Task: estimate the r2SCAN meta-GGA result for Zn3TeS2 (Cc).
Answer: elastic constant (C44) 28.1 GPa, elastic constant (C55) 27.2 GPa, elastic constant (C66) 35.8 GPa, elastic constant (C15) 11.2 GPa, elastic constant (C25) -11.1 GPa and elastic constant (C35) -0.5 GPa

Q: What does r2SCAN+rVV10 with HSE06 band edges give for H_i in Ga2TeS4 (I4/m) (at the chemical potential limit most favorable to the defect) (remark: further charges may be stable)?
A: The formation energy with Fermi level at valence band top (charge +1) is 0.20 eV, the formation energy with Fermi level at valence band top (charge 0) is 1.80 eV and the formation energy with Fermi level at valence band top (charge -1) is 3.30 eV.

Q: What does r2SCAN meta-GGA give for In2SiSTe2 (P3m1)?
A: The density is 5.606 g/cm³, the mean distance to the nearest neighbour is 2.845 Å, the lattice constant a is 4.086 Å, the lattice constant c is 11.16 Å and the mean distance from the Si site to its 6 nearest neighbours is 2.854 Å.

Task: estimate the PET-MAD-S 1.6 (machine-learned potential) result for the (0001) surface of IrPd3As8 (R-3) (10.4 Å thick film).
Answer: surface energy 1.35 J/m²